At the r2SCAN meta-GGA level, HfO<sub>8</sub>Si<sub>2</sub>Zr [C222] shows a volume of the conventional unit cell of 271.5 Å³ and a number of atoms in the cell of 24.

According to PET-MAD-S 1.6 (machine-learned potential), Cl<sub>10</sub>Cs<sub>3</sub>RbTl<sub>2</sub> [Pmm2] has a volume of the unit cell of 574.9 Å³ and a number of atoms in the cell of 16.

At the r2SCAN+rVV10 level, β-indium(II) selenide [P6<sub>3</sub>/mmc] shows a volume of the conventional unit cell (8 atoms) of 235.2 Å³.

According to PBE+U, CsCrMo2O8 [P-3m1] has a volume of the conventional unit cell of 237.6 Å³, a number of formula units Z of 1 and a volume per atom of 19.80 Å³.